At the harmonic phonons in HSE06 (as a correction to r²SCAN's) level, MgPtO3 (space group R-3) (element: O) shows a ratio of the lowest phonon gap's upper edge to its lower (1 if there is no gap) by HSE06 of 1.18, a zero-point energy by HSE06 of 76.7 meV per atom, a vibrational entropy at 298 K by HSE06 of 78.0 J/(mol K), a harmonic heat capacity at 298 K by HSE06 of 89.0 J/(mol K), a mean frequency of O's phonons by HSE06 of 512 cm⁻¹ and a mean force constant of O by HSE06 of 270 N/m.